Computed values

Formula & Space group & Case & Functional & Remark & Result \\
\hline
PdAgZn2 & Fm-3m, cubic & - & r²SCAN & - & calculated E_gap 0.0 eV \\
SrSc2Si3O10 & P21/m, monoclinic & - & r²SCAN & - & pressure coefficient dω/dp of the highest optical phonon 3.6 cm-1/GPa; mode gamma of the highest-energy phonon 0.39; minimum mode Grüneisen parameter γ_min (ω ≥ 50 cm-1) -1.4; modulus of volume elasticity 116 GPa \\
monoclinic Y2O3 & C2/m & electrons & HSE06 + SOC & - & thermopower S with 1e+18 carriers/cm³ at 300 K -506 μV/K; thermopower S with 1e+19 carriers/cm³ at 300 K -311 μV/K; thermopower S with 1e+20 carriers/cm³ at 300 K -135 μV/K; thermopower S with 1e+21 carriers/cm³ at 300 K -42 μV/K \\
SrMg2As2 & P-3m1, trigonal & hydrogen in an interstitial position (H_i), defect formation energy minimized over growth conditions & r²SCAN+rVV10 with HSE06 band edges & - & formation energy for EF in the middle of the band gap 1.58 eV \\
Zn2FeTeO6 & P1, triclinic & - & HSE06 & - & calculated E_gap 1.3 eV \\
Bi7Ta3O18 & C2/m & - & HSE06 & - & calculated direct band gap 3.68 eV; calculated band gap with SOC 3.19 eV; calculated min. direct gap (incl. SOC) 3.25 eV \\
PbNd2Si2S8 & Cc, monoclinic & - & HSE06 & 4f levels left out & calculated direct band gap 3.26 eV; calculated band gap with SOC 2.94 eV \\
TiNbW2N4 & Pmm2, orthorhombic & - & MACE-MPA-0 (machine-learned potential) & - & formation energy from the elements -0.8 eV/atom \\
LaNiRh4Sn2 & R-3m, rhombohedral & - & r²SCAN & - & La 5d electron count per atom (filled states) 2.1; lanthanum 5d band centre (filled states only, Fermi level at zero) -2.34 eV; La 4f electron count per atom (filled states) 0.2; lanthanum 4f band centre (filled states only, Fermi level at zero) -1.68 eV; Ni 3d electron count per atom (filled states) 8.7; nickel 3d band centre (filled states only, Fermi level at zero) -1.89 eV \\
Li3AgAu2At6 & P31m & - & HISS+SOC & - & calculated E_gap 0.8 eV \\
ordered In0.125Ga0.625Al0.25Sb & R3m, rhombohedral & - & GGA-PBEsol & - & c44 25.35 GPa; ν_VRH 0.265; empirically estimated Vickers hardness 4.253 GPa; vL (polycrystal) 4.091 km s⁻¹; shear sound speed (polycrystalline) 2.315 km s⁻¹; Debye temperature from elastic constants 248.2 K \\
Hf2ZrIn3 & Cmmm, orthorhombic & - & OFR2 & - & formation energy from the elements -0.3 eV/atom \\
MgGa2GeN4 & I-42m, tetragonal & - & GGA-PBEsol & - & lowest optical phonon frequency at Γ (imaginary shown as negative) 201.6 1/cm; average electronic part of the relative permittivity 5.534; directionally averaged long-wavelength refractive index 2.352 \\
BiSb3Te6 & R-3m, rhombohedral & hydrogen in an interstitial position (H_i) & r²SCAN+rVV10 with HSE06 band edges & - & charge-state transition level (+/-) referenced to the VBM 0.41 eV; charge-state transition level (+/-) under the CBM 0.12 eV \\
Ga2AlP3 & I-4m2 & +1% biaxial strain in the (001) plane & r²SCAN & - & cell parameter a 3.900 Å; cell length c 16.20 Å; density ρ 3.495 g/cm³; mean NN distance 2.370 Å; shortest Al–neighbor distance in the first coordination shell 2.371 Å; longest Al bond length in the first coordination shell 2.371 Å \\
Ag2CO3 & C2/c, monoclinic & - & r²SCAN+rVV10 & - & electron density-of-states effective mass 0.72 m_0; effective DOS Nc (T = 300 K) 1.5e+19 per cm³; gap to the next-higher conduction band 2.21 eV; hole effective mass 1.3 m_0; effective hole mass for density of states calculations 4.4 m_0; effective density of states in the valence band at 300 K 2.3e+20 per cm³ \\
Ba4AgAuO6 & Cmcm, orthorhombic & - & r²SCAN & - & mean LO phonon frequency ωLO 37 meV \\
Ba24NiSn7O40(001) slab & I-4, tetragonal & - & r²SCAN & - & surface formation energy 0.7 J/m2 \\
Ba2Gd2Si4O13 & C2/c & - & r²SCAN & - & specific isochoric heat capacity cv at T = 298 K 0.401 J g⁻¹ K⁻¹ \\
Ta3Ru & Cmcm, orthorhombic & - & GGA-PBEsol & - & formation energy from the elements -0.2 eV/atom \\
ZnBeTe2 & P3m1 & - & r²SCAN+rVV10 shifted to the HSE06 gap & - & calculated E_onset − Eg 0.45 eV; optical absorption edge at 10 μm⁻¹ (direct transitions only) 3.88 eV; direct absorption coefficient at 589 nm 0.00 per μm; ideal PCE at 0.5 μm absorber thickness (direct transitions only) 4.4 % \\
Fr2PdI2Cl4 & I4/mmm, tetragonal & - & r²SCAN+rVV10 & - & Vzz(Cl) 19.9 ×10²¹ V/m²; η of the EFG at Cl 0.06; unsigned quadrupole coupling constant (QCC) of Cl 39.2 MHz; highest nuclear quadrupole resonance frequency of chlorine 19.6 MHz \\
orthorhombic CsSnBr3 & - & - & GGA-PBEsol & - & mean atomic volume 36 Å3/atom \\
TlCuHg2F8 & P-1, triclinic & - & r²SCAN+U & - & formation energy from the elements -1.7 eV/atom \\